| formula | symmetry | functional | remark | result |
|---|---|---|---|---|
| rhombohedral LiMnC2O6 | R-3 | vdW-DF-C09 | another spin order may be lower | total spin moment 4.0 μB per formula unit |
| rhombohedral NiPtF6 | R-3 | r2SCAN+U | - | magnetic moment per formula unit 2.0 μB |